Crystal; Symmetry; Functional; Calculated band gap [eV]
tetragonal GaTi3N4; I4/mmm; DFT-r2SCAN; 0.00
Sc3Sn; P63/mmc; HSEsol; 0.00